Crystal  Symmetry  System  Functional  Result
Cs₃NaNp₂Te₆ (cesium sodium neptunium telluride)  C2/m, No. 12  -  r2SCAN+rVV10  cohesive energy of the solid 3.62 eV per atom; ρ_calc 5.73 g/cm^3; DFT+SOC formation energy -1.253 eV per atom
α-cristobalite gallium phosphate  -  -  AFQMC on cohesion (with the RPA's size correction)  cohesive energy from auxiliary-field quantum Monte Carlo 5.22 eV per atom; correlation share of E_coh 36 %
Hf₂Mn₃Al intermetallic  R3̄m, No. 166  (011̄5) facet  r²SCAN  electron work function 4.04 eV
La2YIr  Pnma  -  r²SCAN  largest atomic magnetic moment 0.05 μB; magnetisation μ0M 0.04 T; absolute spin polarisation at the Fermi level 6 %; magnetic energy difference ΔE = E_other − EFM (lowest-energy other order) 4 meV per magnetic atom
Ta₃SiTe₆  Pnma, No. 62  -  r2SCAN+rVV10  tantalum 5d occupation number per atom 4.1; barycentre of the filled part of the Ta 5d band referenced to the Fermi energy -2.44 eV; silicon 3p occupation number per atom 2.7; tellurium 5s occupation number per atom 1.8; barycentre of the filled part of the Te 5s band referenced to the Fermi energy -11.30 eV; tellurium 5p occupation number per atom 4.2
Mn₃Sn₂Ge (manganese tin germanide)  P6/mmm, No. 191  -  r2SCAN + SOC  magnetic hardness parameter κ 0.92; upper bound on (BH)_max 132 kJ/m³; spin contribution to the magnetization 0.82 T
KNp(AsO4)2  C2/m  -  r2SCAN+U  arsenic 4s occupation number per atom 0.5; occupied As 4s band center relative to the valence band maximum -8.38 eV; arsenic 4p occupation number per atom 1.2; occupied As 4p band center relative to the valence band maximum -4.66 eV; oxygen 2p occupation number per atom 4.8; occupied O 2p band center relative to the valence band maximum -2.55 eV
NiV2O6  P-1  -  Boltzmann equation in r2SCAN+U  wave-like tunneling fraction of the lattice thermal conductivity at 300 K from the Boltzmann transport equation with r2SCAN+U 9.20 %; r2SCAN+U average phonon linewidth-to-frequency ratio at 300 K 1.7 %
CrVO4-type thallium(III) phosphate  -  T/K = 600  r²SCAN  single-grain lattice thermal conductivity κl (a axis, 100 nm grain) 2.0 W m-1 K-1; κL along b in a single 100 nm grain 1.1 W m-1 K-1; κL along c in a single 100 nm grain 1.5 W m-1 K-1
Ba₄HfRu₃O₁₂ (barium hafnium ruthenium oxide)  R3̄m, No. 166  -  r²SCAN  average volume per atom 14.0 Å3/atom
Sc₂CrCo₃ intermetallic  P6₃/mmc, No. 194  -  r²SCAN  imaginary part of the interband dielectric function at 0.5 eV 76; imaginary part of the interband dielectric function at 0.75 eV 48; imaginary part of the interband dielectric function at 1 eV 44; imaginary part of the interband dielectric function at 1.25 eV 37; imaginary part of the interband dielectric function at 1.5 eV 30; imaginary part of the interband dielectric function at 2 eV 25
Cu₂FeO₄ (copper iron oxide)  Imma, No. 74  -  r2SCAN+U, Reuss's bound at 300 K  Reuss bound on the bulk modulus at T = 300 K calculated with r²SCAN+U 150.4 GPa